Compound & Space group & Theory & Calculated density [g/cm3] & E$_{hull}$ (compound itself excluded from the hull) [meV per atom] & N(E$_{F}$) [per eV per atom] \\
\hline
Sr3PrMn4O12 & Amm2 & r²SCAN & 6.09 & 7 & 0.06 \\